When K2CmF6 (Immm) is calculated with r2SCAN, the net moment is 6 μB per formula unit and the magnetisation is 0.47 T.